Hf5ZrN8 (R-3m); PBEsol; cell volume (hexagonal axes): 547.1 Å³; number of formula units Z: 3
TaIr₂ (Pnma); LDA; conventional cell volume (Z = 4): 178.0 Å³
stannite Cu2CdSnSe4 (I-42m); SOGGA; unit cell volume (Z = 2): 380.4 Å³
CHF (Amm2); r²SCAN+D4; unit-cell volume: 98.28 Å³; number of formula units Z: 4
La₂Co₄Ge₃As (Amm2); HSE06 (remark: doubtful); volume of the conventional unit cell: 365.1 Å³; number of atoms in the cell: 20; volume per atom: 18.26 Å³
CaCuO2 (P4/mmm); PW91; unit cell volume (4 atoms): 48.18 Å³; volume per atom: 12.04 Å³
Sb₂ScBiSe₃Te₃ (Pm); PET-OMAD-S+D3(BJ) (machine-learned potential); cell volume V: 540.2 Å³; number of atoms in the cell: 20
BaCoO₂ (Cmcm); r2SCAN; volume of the conventional unit cell: 259.1 Å³; number of formula units Z: 4
NbVAu8Ag2 (P4/mmm); PBEsol; cell volume: 198.5 Å³; number of atoms in the cell: 12
In₉AlGa₂Te₃Se₉ (P31m); PBE+D3(BJ); unit cell volume: 699.2 Å³; number of formula units Z: 1
BaCaTi₂O₆ (Amm2); PET-OMat-S+D3(BJ) (machine-learned potential); cell volume V: 247.3 Å³; number of atoms in the cell: 20
Ti₃VWN₅ (R3m); HSE06; cell volume V (hexagonal axes): 277.1 Å³; number of atoms in the cell: 30; volume per atom: 9.238 Å³
CdGaAsS (R3m); LDA; cell volume (hexagonal axes): 275.4 Å³; number of formula units Z: 3
Zr₃V₂Ir₁₅ (P4/mmm); PBE; cell volume (Z = 1): 301.4 Å³; volume per atom: 15.07 Å³
Cd₃SeS₂ (Cmc2₁); r2SCAN; cell volume V: 637.7 Å³; number of formula units Z: 4; volume per atom: 26.57 Å³
Ca₄Zn (I4/mmm); PBEsol; unit cell volume: 334.7 Å³; number of formula units Z: 2
MoPdSi (F-43m); r2SCAN; volume of the conventional unit cell: 206.4 Å³; number of atoms in the cell: 12
Hf₃Ge₂ (P4/mbm); r²SCAN+rVV10; unit-cell volume: 185.7 Å³; number of formula units Z: 2; volume per atom: 18.57 Å³
Sc₃InO (Pm-3m); LDA; conventional cell volume: 81.63 Å³; number of atoms in the cell: 5
LaZnSi (Pmmm); PET-MAD-S 1.6 (machine-learned potential); volume of the conventional unit cell (6 atoms): 134.9 Å³; volume per atom: 22.48 Å³
Hf3TiN5 (Cm); r2SCAN; unit cell volume: 219.1 Å³; number of atoms in the cell: 18; volume per atom: 12.17 Å³
SrCo₄P₃ (P4/mmm); MS-PBEl; volume of the conventional unit cell: 114.3 Å³; number of formula units Z: 1
HfAu₄Al₃ (P4/mmm); r2SCAN; unit cell volume (Z = 1): 135.2 Å³; volume per atom: 16.90 Å³
PdNi₃Ge₂ (P4mm); r2SCAN; unit cell volume (Z = 1): 77.25 Å³
Fe₃Co₃Ni₂ (Immm); HSE06; volume of the conventional unit cell: 185.7 Å³; number of atoms in the cell: 16
Zn₂TaN₃ (Cmc2₁); r2SCAN; volume of the unit cell (Z = 4): 301.9 Å³; volume per atom: 12.58 Å³
KCo₃O₆ (C2); r²SCAN+U; unit cell volume: 260.0 Å³; number of formula units Z: 2
Ni₂SbAs (P-6m2); PET-OMat-S (machine-learned potential); cell volume: 64.18 Å³; number of formula units Z: 1
MgVO₃ (Cmcm); PBEsol; volume of the unit cell: 277.1 Å³; number of atoms in the cell: 20
ErGaO3 (P63cm); r2SCAN; conventional cell volume (Z = 6): 359.4 Å³
LiBa₂GaP₂S (I-4m2); r2SCAN; unit-cell volume: 325.6 Å³; number of formula units Z: 2
Ho₂ScHfRe₆Ir₂ (P3m1); r2SCAN; unit cell volume (Z = 1): 210.4 Å³